Calculated properties

Formula, Symmetry, Case, Theory, Remark, Result
SnBa2, "Pnma, no. 62", -, r2SCAN + spin-orbit coupling, "The undoped crystal's own electrons and holes change the coefficient by 10 μV/K or more up to 10¹⁹ per cm³ at 600 K and up to 10²⁰ at 900 K, and the second set's often at heavier doping and lower temperature too. Those values, of which some even have their sign reversed, hang on the gap, and on giving electrons and holes the same relaxation time. r2SCAN usually makes a gap too narrow. HSE06 gives these bands a gap of 0.38 eV", undoped Seebeck coefficient α at 300 K (scattering rate ∝ DOS) -205 uV/K; undoped Seebeck coefficient α at 600 K (scattering rate ∝ DOS) -127 uV/K; undoped Seebeck coefficient α at 900 K (scattering rate ∝ DOS) -112 uV/K
cubic SrS (100)/orthorhombic SrIn2O4 (001) interface, -, -, r2SCAN+rVV10 with HSE06 band edges, -, hole barrier from SrS into SrIn2O4 1.01 eV; electron barrier from SrIn2O4 into SrS 0.940 eV
SrBr2F8, "I-4, no. 82", -, HSE, -, calculated lowest direct bandgap 5.14 eV
Ca3Cu6P5, Pmmn, -, r²SCAN, -, volume per atom 16 Å³/atom
CoNiLa2O6, "R-3, no. 148", 300 K, r2SCAN+U, -, phonon frequency at 50% of cumulative κ_lat (grain size 100 nm) 95 cm-1; phonon frequency at 90% of cumulative κ_lat (grain size 100 nm) 391 cm-1
2H-WTe2, P63/mmc, -, HSE, -, ε_inf 13.8; refractive index (RI) 3.71; Δn 1.297; normal-incidence reflectivity from ε_∞ 0.331; electronic polarisability 14.9 Å³ per formula unit
tetragonal FePt (101)/cubic Rb2S (111) junction, -, -, r2SCAN+rVV10, this method failed a lab check: work of separation, W_sep 0.817 J/m²
Bi3Pd2Ca3, "Cmcm, no. 63", -, r2SCAN+rVV10, -, V_zz at the Pd nucleus 4.84 ×10²¹ V/m²; asymmetry parameter η of the Pd EFG tensor 0.79; magnitude of e²qQ/h at the Pd site 77.2 MHz; highest-frequency Pd NQR line 21.1 MHz
"β-Ga2O3/β-AlxIn1−xGaO3 (x = 0.75), coherently strained to (−201)-oriented β-Ga2O3", -, -, a dielectric-dependent hybrid + spin-orbit coupling, this method failed a lab check: barrier for holes, hole barrier from β-Ga2O3 into β-Al0.75In0.25GaO3 -0.067 eV
Ga6CaSe10, "C2, no. 5", -, r2SCAN+rVV10, -, m_h* at 26° from [10−1] 1.2 m0; m_h* at 6° from [101] 6.7 m0; m_h* along b 15 m0
BiCeNSe2, "P4/nmm, no. 129", -, HSE, -, calculated bandgap energy 1.0 eV
Y2NiSnSe6, Pbcn, -, r2SCAN+rVV10, -, maximum atomic magnetic moment μ_max 1.36 μB; net magnetization 0.00 T; energy advantage of parallel spin alignment over the best alternative arrangement -15 meV per magnetic atom
glassy Se78Ge14As8, -, -, r2SCAN+rVV10, a learned potential made the glass, site-averaged As Born charge 1.60 e; site-averaged Ge Born charge 2.29 e; site-averaged Se Born charge -0.58 e
Mg4RuZn3, P4/mmm, -, PBEsol+DMFT, -, largest persistent d-electron local moment in the paramagnet 0.116 μB; maximum instantaneous local moment of a d shell 1.282 μB; QP mass enhancement 1.119
MoLa6O12, "R-3, no. 148", v_Mo center, r2SCAN with HSE06 band edges, -, ε(4+/3+) − E_v 0.50 eV; E_c − ε(4+/3+) 3.22 eV; ε(3+/2+) − E_v 0.98 eV; E_c − ε(3+/2+) 2.74 eV; ε(2+/1+) − E_v 1.14 eV; E_c − ε(2+/1+) 2.58 eV
tetragonal PbTiO3, P4mm, "O vacancy, site 1b at 0.5 0.5 0.84", DD-RSH-CAM, further charges may be stable, ε(2+/1+) − E_v 2.20 eV; ε(1+/0) − E_v 3.35 eV
Zn2Au2La3Si4, "Immm, no. 71", -, r²SCAN, -, Zn 3d orbital occupancy per atom 9.9; normalized first moment of the occupied Zn 3d projected density of states about E_F -7.94 eV; Si 3p orbital occupancy per atom 3.3; normalized first moment of the occupied Si 3p projected density of states about E_F -3.11 eV
AgUF6, P42/mcm, -, r2SCAN+U, -, magnetic moment 0.0 μB/atom
Pt9Pd2Sb, "P4/mmm, no. 123", -, r²SCAN, -, ⟨ε_2^inter⟩ (800–2500 nm) 75
Zn2AgNaCl6, "C2/c, no. 15", -, r2SCAN+rVV10, -, hole effective mass m_h* at 10° from [100] 2.3 m0; m_h* along b 5.2 m0; hole effective mass at 10° from the normal to the ab plane 14 m0
ZnPd8Sb2, "C2/m, no. 12", -, r²SCAN, -, "unscreened Drude plasma energy 4.56 eV; minimum principal-axis bare plasma energy ħω_p,min 4.10 eV; localised surface plasmon Q factor (−ε_1/ε_2) for 633 nm light 0.25; solar absorptance at zero transmittance 38 %; luminous transmittance T_lum for a 10 nm thin film 27 %; width of the hyperbolic frequency range 0.00 eV"
Ga6Ni3Y2, "P-62m, no. 189", -, r²SCAN, -, Ga 4p orbital occupancy per atom 2.2; normalized first moment of the occupied Ga 4p projected density of states about E_F -3.27 eV
Cu3Pt2, "R-3m, no. 166", "+2.4% biaxial strain in (0001), no Poisson relaxation", GGA-PBEsol, -, frequency of the lowest Γ-point optical mode (negative values denote imaginary frequencies) 45.70 cm-1
SrIr2B2, Fddd, electrons, r2SCAN + spin-orbit coupling, "The undoped crystal's own electrons and holes change the coefficient by 10 μV/K or more up to 10²¹ per cm³ at 300 K, up to 10²¹ at 600 K and up to 10²¹ at 900 K, and the second set's often at heavier doping and lower temperature too. Those values, of which some even have their sign reversed, hang on the overlap, and on giving electrons and holes the same relaxation time. r2SCAN can close a real gap. HSE06 gives these bands no gap", Seebeck coefficient α for a doping density of 1e+18/cm³ at 600 K 30 uV/K; Seebeck coefficient α for a doping density of 1e+19/cm³ at 600 K 30 uV/K; Seebeck coefficient α for a doping density of 1e+20/cm³ at 600 K 29 uV/K; Seebeck coefficient α for a doping density of 1e+21/cm³ at 600 K 12 uV/K